Calculated properties

Crystal & Symmetry & Theory & Result \\
\hline
Zr$_7$Hf & #71 & r²SCAN & unit-cell volume (16 atoms) 369.4 Å³; volume per atom 23.09 Å³ \\
In$_6$P$_4$SbAs & #6 & GFN1-xTB (tight binding) & conventional cell volume (Z = 1) 334.4 Å³ \\
Cu$_2$Ru & #164 & mBEEF & cell volume V 36.61 Å³; number of atoms in the cell 3 \\
CuIr$_2$Mo & #139 & GGA-PBEsol & unit cell volume (8 atoms) 109.8 Å³ \\
Sn3Ge3Cl16 & P1 & rVV10 & conventional cell volume 572.4 Å³; number of atoms in the cell 22 \\
PtNb & #123 & r²SCAN & cell volume V 32.38 Å³; number of formula units Z 1 \\
ZnPt$_2$Ni & #123 & r²SCAN & unit cell volume 54.52 Å³; number of atoms in the cell 4; volume per atom 13.63 Å³ \\
GaInPAs & #160 & GGA-PBE & unit cell volume (hexagonal axes) 301.1 Å³; number of formula units Z 3 \\
Tc$_3$Si & #12 & r²SCAN & cell volume 215.2 Å³; number of atoms in the cell 16; volume per atom 13.45 Å³ \\
Zr4WN4 & I4/m & GGA-PBEsol & unit cell volume 223.4 Å³; number of atoms in the cell 18 \\
GaRu$_8$ & #139 & PET-OMat-S (machine-learned potential) & unit-cell volume 251.1 Å³; number of formula units Z 2 \\
AgLiO & #139 & PBE+D3 & cell volume (Z = 8) 320.0 Å³ \\
cubic Ag2O & Pn-3m & GGA-PBEsol & volume of the unit cell (6 atoms) 104.9 Å³; volume per atom 17.48 Å³ \\
CdZnSe2 & R3m & MACE-MPA-0 (machine-learned potential) & volume of the conventional unit cell (hexagonal axes) 322.2 Å³; number of formula units Z 3 \\
TiSiN & #119 & GGA-PBE & unit cell volume 137.0 Å³; number of atoms in the cell 12 \\
PuMnCl$_6$ & #12 & r2SCAN+U+rVV10 & unit cell volume (Z = 2) 421.6 Å³ \\